Simulation summary

TiCo2Ge (titanium cobalt germanide) (space group Fm-3m), (110) slab, 8.2 Å film / PBEsol+DMFT / Sommerfeld parameter γ 13.432 mJ/(mol K²)
Nb3WMo8 (space group Immm) / PBEsol+DMFT / Sommerfeld parameter γ 16.45 mJ/(mol K²)
ZrNbI6 (zirconium niobium iodide) (space group P-31m) / PBEsol+DMFT (remark: doubtful: the result may owe much to the strain of another method's geometry) / Sommerfeld parameter γ 65.968 mJ/(mol K²)
CrIr2Rh (space group I4/mmm), (100) surface, 3.8 Å film / PBEsol+DMFT / Sommerfeld parameter γ 16.808 mJ/(mol K²)
ScNi4Ga (space group Cmmm) / PBEsol+DMFT / Sommerfeld parameter γ 10.104 mJ/(mol K²)
AlB2-type TiB2 (space group P6/mmm) / PBEsol+DMFT / Sommerfeld parameter γ 1.020 mJ/(mol K²); vs measured: Sommerfeld coefficient 1.401 mJ/(mol K²)
ScNi4Cu intermetallic (space group F-43m) / PBEsol+DMFT / Sommerfeld parameter γ 29.994 mJ/(mol K²)
NiCu5 (space group P-3m1) / PBEsol+DMFT / Sommerfeld parameter γ 8.910 mJ/(mol K²)